DFT results

Compound; Symmetry; Method; Remark; Result
Zr4As3P; P-3m1, #164; r2SCAN; -; "field gradient Vzz (P) 0.77 ×10²¹ V/m²; field gradient's asymmetry (P) 0.00"
RbCu2F4; I41/a; r2SCAN; -; volume 15.4 Å³/atom
Pbam Ca2SnO4(010) on Imma Zn2SnO4(001) [spinel (100)]; -; r2SCAN+rVV10; -; "work of separation 2.85 J/m²; shortest distance across 2.05 Å; interface dipole -1.94 eV"
AgGaGeO4; I-4, #82; r2SCAN; signs depend on the cell's orientation; "piezoelectric strain coefficient (d14) -7.4 pC/N; piezoelectric strain coefficient (d15) -6.7 pC/N; piezoelectric strain coefficient (d31) -4.7 pC/N; piezoelectric strain coefficient (d36) -14.2 pC/N"
Pt5CdP; P4/mmm, #123; HSE06; -; lowest optical phonon at the zone centre (negative if imaginary) 58.39 cm⁻¹
MnB2TiO6; R-3, #148; MACE-MPA-0 (machine-learned potential); -; bulk modulus 140 GPa
Fe2CoNi; Fm-3m; r2SCAN; -; "largest atomic moment 3.12 μB; magnetisation 2.25 T; size of the spin polarisation at Fermi level 79 %; lead of parallel spins over the best other order 166 meV per magnetic atom"
MnFeNi6; P4/mmm, #123; r2SCAN; -; "shear modulus 106 GPa; Young's modulus 270 GPa; Poisson ratio 0.28; density 8.73 g/cm³; hydrostatic bulk modulus 201 GPa; universal anisotropy index 0.97"